- TaMoN2 [P63/mmc]: MACE-MPA-0 (machine-learned potential) unit cell volume (Z = 2) 84.77 Å³
- C1 Li1 Si1 [P-3m1]: DFT-HSE06 volume of the unit cell (6 atoms) 73.86 Å³
- As1 S6 Sb3 [Pmc2$_{1}$]: r2SCAN+rVV10 unit cell volume (20 atoms) 480.2 Å³
- Na3AlAs2 [Ibam]: DFT-r2SCAN volume of the conventional unit cell (Z = 4) 577.9 Å³
- wurtzite BeO: MS2 cell volume 27.30 Å³, number of atoms in the cell 4
- Ga1 La1 [Pm-3m]: DFT-r2SCAN cell volume 53.70 Å³, number of atoms in the cell 2
- Cl6 Cu5 O2 [P-1]: r2SCAN+rVV10 unit-cell volume (Z = 1) 241.5 Å³
- Ni1 Pt1 [R-3m]: EAM (force field) cell volume V (hexagonal axes) 75.93 Å³, number of atoms in the cell 6, volume per atom 12.66 Å³
- Br5 Cd3 I1 [Pmn2$_{1}$]: DFT-r2SCAN volume of the unit cell (18 atoms) 572.2 Å³
- Ru1 Sc2 Sn1 [P4/mmm]: DFT-PBEsol cell volume (4 atoms) 75.94 Å³
- As1 Fe1 [I4$_{1}$md]: DFT-PBEsol conventional cell volume 108.6 Å³, number of formula units Z 4
- Ca1 I6 Sr2 [C2/m]: r2SCAN+rVV10 unit cell volume 788.2 Å³, number of atoms in the cell 18
- As1 Cl1 S1 [P2$_{1}$/m]: HSE06+D3 volume of the conventional unit cell (Z = 2) 145.5 Å³
- B3 Co2 Ta3 Te1 [C2/m]: r2SCAN+rVV10 cell volume V (Z = 4) 480.2 Å³, volume per atom 13.34 Å³
- Li1 O3 Ru1 [R-3c]: DFT-r2SCAN cell volume (hexagonal axes) 287.9 Å³, number of atoms in the cell 30
- Ba1 O3 Pb2 [Immm]: DFT-PBEsol cell volume 220.9 Å³, number of atoms in the cell 12, volume per atom 18.41 Å³
- Cd2 Hg1 S2 Se1 [P3m1]: Stillinger-Weber (force field) cell volume V 310.2 Å³, number of formula units Z 2
- Ba3 N1 Te1 [Pm-3m]: r2SCAN+rVV10 cell volume (Z = 1) 161.4 Å³
- Ba2 Nb1 O6 Tb1 [I4/m]: r2SCANh conventional cell volume (Z = 2) 302.2 Å³
- A15 V$_{3}$Al: r2SCAN+rVV10 volume of the conventional unit cell (8 atoms) 109.8 Å³, volume per atom 13.73 Å³
- CdHgZn6S8 [P3m1]: PET-MAD-S 1.6 (machine-learned potential) unit-cell volume 336.1 Å³, number of formula units Z 1
- Re1 Se1 Te1 [P-6m2]: rev-vdW-DF2 cell volume V 136.7 Å³, number of formula units Z 2, volume per atom 22.79 Å³
- cubic CsPbF$_{3}$ [Pm-3m]: DFT-PBEsol unit cell volume 110.8 Å³, number of atoms in the cell 5, volume per atom 22.16 Å³
- Mo1 Pb1 Se3 [Pma2]: r2SCAN+rVV10 volume of the conventional unit cell 483.0 Å³, number of atoms in the cell 20